DFT results

compound	symmetry	theory	WF [eV]
(01-15) Hf2 N2 Zr1 surface	R-3m, rhombohedral	r2SCAN	3.30